Calculated properties

* Tb₃ReB₇ (Cmcm, orthorhombic): DFT (r2SCAN) average net Bader charge per Tb atom 1.54 e, average net Bader charge per Re atom 0.30 e, average net Bader charge per B atom -0.70 e
* AgZn2AlTe4 (I-42m): r²SCAN+rVV10 average net Bader charge per Ag atom 0.13 e, average net Bader charge per Zn atom 0.61 e, average net Bader charge per Al atom 2.00 e, average net Bader charge per Te atom -0.84 e
* Sc₅Ru₂ (C2/c, monoclinic): DFT (r2SCAN) average net Bader charge per Sc atom 1.26 e, average net Bader charge per Ru atom -3.16 e
* NaTl3Zn2F8 (P-3m1): DFT (r2SCAN) average net Bader charge per Na atom 0.90 e, average net Bader charge per Tl atom 0.88 e, average net Bader charge per Zn atom 1.43 e, average net Bader charge per F atom -0.80 e
* NbPSe (Immm, orthorhombic): DFT (r2SCAN) average net Bader charge per Nb atom 1.51 e, average net Bader charge per P atom -0.73 e, average net Bader charge per Se atom -0.78 e
* TlZnAsSe₃ (P2₁/m, monoclinic): r²SCAN+rVV10 average net Bader charge per Tl atom 0.59 e, average net Bader charge per Zn atom 0.77 e, average net Bader charge per As atom 0.65 e, average net Bader charge per Se atom -0.67 e
* La₃CmO₄Cl₄ (Pmm2, orthorhombic): DFT (r2SCAN) average net Bader charge per La atom 2.13 e, mean net Bader charge per curium atom 2.10 e, average net Bader charge per O atom -1.34 e, average net Bader charge per Cl atom -0.79 e
* Sr₂ScWO₆ (P2₁/c, monoclinic): r²SCAN+U average net Bader charge per Sr atom 1.63 e, average net Bader charge per Sc atom 2.09 e, average net Bader charge per W atom 2.86 e, average net Bader charge per O atom -1.37 e
* Y₂Co₅Ga₂ (R3̄m, rhombohedral): DFT (r2SCAN) average net Bader charge per Y atom 1.58 e, average net Bader charge per Co atom -0.56 e, average net Bader charge per Ga atom -0.20 e
* K₃BP₂ (C2/c, monoclinic): r²SCAN+rVV10 average net Bader charge per K atom 0.78 e, average net Bader charge per B atom -1.18 e, average net Bader charge per P atom -0.59 e
* Tl₂SrCuBr₅ (Cmc2₁, orthorhombic): r²SCAN+rVV10 average net Bader charge per Tl atom 0.69 e, average net Bader charge per Sr atom 1.57 e, average net Bader charge per Cu atom 0.51 e, average net Bader charge per Br atom -0.69 e
* Ca4SiN4 (P-1): DFT (r2SCAN) average net Bader charge per Ca atom 1.43 e, average net Bader charge per Si atom 3.05 e, average net Bader charge per N atom -2.19 e
* K₂NaZnB₅O₁₀ (C2/c, monoclinic): DFT (r2SCAN) average net Bader charge per K atom 0.88 e, average net Bader charge per Na atom 0.90 e, average net Bader charge per Zn atom 1.35 e, average net Bader charge per B atom 2.41 e, average net Bader charge per O atom -1.61 e
* In₄SnSe₇ (Pmn2₁, orthorhombic): r²SCAN+rVV10 average net Bader charge per In atom 1.11 e, average net Bader charge per Sn atom 0.93 e, average net Bader charge per Se atom -0.77 e
* LiAgI₂Br₆ (P1̄, triclinic): r²SCAN+rVV10 average net Bader charge per Li atom 0.90 e, average net Bader charge per Ag atom 0.67 e, average net Bader charge per I atom 0.23 e, average net Bader charge per Br atom -0.34 e
* La3CuAg2 (P4/mmm): DFT (r2SCAN) average net Bader charge per La atom 1.28 e, average net Bader charge per Cu atom -1.29 e, average net Bader charge per Ag atom -1.27 e